We ran r2SCAN meta-GGA on Ba2Zn(BO3)2 in C2/m and found that its net moment is 0.00 μB/formula unit. When CaGePN3 in Pna2_1 is calculated with r2SCAN meta-GGA, the net moment is 0.00 μB/formula unit. We ran r2SCAN meta-GGA on Y2WO6 in P-42_1m and found that its net moment is 0.00 μB/formula unit. We ran r2SCAN+U on Ba2CaCuCr2F14 in C2/c (remark: the magnetic order is undecided) and found that its net moment is 5.0 μB/formula unit. We ran r2SCAN meta-GGA on CrVO4-type InVO4 and found that its net moment is 0.00 μB/formula unit. We ran r2SCAN meta-GGA on La2CoIrO6 in P21/c and found that its net moment is 4.0 μB/formula unit. When HgZn3Te4 in Pmn2_1 is calculated with r2SCAN meta-GGA, the net moment is 0.00 μB/formula unit. We ran AM05 on Ni3CuPt2 in C2/m and found that its net moment is 2.45 μB/formula unit. When SrMgHfO4 in Pmc21 is calculated with r2SCAN meta-GGA, the net moment is 0.00 μB/formula unit. When FeNiB2 in P2/c is calculated with DFT (PBEsol), the net moment is 0.30 μB/formula unit. When Cr2Pt3 in I4/mmm is calculated with MS0 (remark: doubtful; another spin order may be lower), the net moment is 5.21 μB/formula unit. When LiAsTeO6 in P321 is calculated with r2SCAN+rVV10, the net moment is 0.00 μB/formula unit.